Within DFT-r2SCAN, Ho<sub>2</sub>Au<sub>2</sub>Sn [P4<sub>2</sub>/mnm] is found to have an absorption of a small sphere in water (400 to 700 nm) of 16 μm²/μm³ and an absorption of a small sphere in water (700 to 1350 nm) of 4.0 μm²/μm³.
Within r2SCAN+rVV10, Fm-3m Au(100) on Fm-3m BaO(100) (remark: this method failed a lab check: work of separation) is found to have a work of separation of 0.754 J/m².
A nitrogen-for-tellurium substitution in BaAgTeF [P4/nmm] was studied in DFT-HSE06, where its transition level above valence band (+1/0) equals 0.06 eV, its transition level below conduction band (+1/0) equals 2.46 eV, its transition level above valence band (0/-1) equals 0.90 eV and its transition level below conduction band (0/-1) equals 1.62 eV.
BaSrNiGa [R3m] was studied in r2SCAN+rVV10, where its interband ε2 (3 eV) equals 4.8 and its interband ε2 (5 eV) equals 2.4.
Within r2SCAN + SOC, brannerite-type MgV<sub>2</sub>O<sub>6</sub> is found to have a valence spin splitting of 0.00 meV, a valence spin splitting coefficient α of 0.00 eV Å, a conduction spin splitting of 0.00 meV and a conduction spin splitting coefficient α of 0.00 eV Å.
Within r2SCAN+rVV10, Ba2HfSe4 [P21/m] is found to have a shear modulus of 10.6 GPa, a Young's modulus of 28.5 GPa, a Poisson ratio of 0.34, a density of 5.54 g/cm³, a hydrostatic bulk modulus of 28.9 GPa and a universal anisotropy index of 6.5.
Sc<sub>3</sub>CoGa<sub>3</sub>Ge<sub>2</sub> [P-62m] (uniaxial strain ε = +0.75% along [1-100]) was studied in r2SCAN+rVV10, where its density of states within about 0.2 eV of the Fermi level equals 0.282 states/eV per atom, its energy relative to the unstrained cell equals 0.481 meV/atom and its uniaxial stress, positive in tension equals 1.229 GPa.
Within DFT-r2SCAN, LiPdAu<sub>6</sub> [I4/mmm] is found to have a density of states within about 0.2 eV of the Fermi level of 0.301 states/eV per atom.
Within DFT-HSE06, K2TbDyTe4 [P2/m] (remark: 4f levels left out) is found to have a calculated least direct gap of 1.90 eV, a calculated band gap with spin-orbit coupling of 1.60 eV and a calculated least direct gap with spin-orbit coupling of 1.60 eV.
Within DFT-r2SCAN, Pt<sub>3</sub>Sn/BAs (110) is found to have an interface energy of 0.73 J/m².
Ag<sub>5</sub>Au<sub>3</sub> [I-4m2] was studied in DFT-r2SCAN, where its permittivity at 633 nm (ε1) equals -16 and its permittivity at 633 nm (ε2) equals 2.1.
Within r2SCAN+U, CrVF<sub>6</sub> [R-3] is found to have an isochoric specific heat at 298 K of 0.737 J/(g K).